First-principles data

| crystal | symmetry | functional | Cr–O nearest-neighbor distance [Å] | Au–O nearest-neighbor distance [Å] |
|---|---|---|---|---|
| CrAuO2 | R-3m | r2SCAN+U | 2.00 | 2.08 |